Calculated properties

compound; symmetry; theory; energy relative to the Fmm2 order [meV/atom]
Ag2HgGeS2Te2; C2; PET-OMat-S (machine-learned potential); -5.014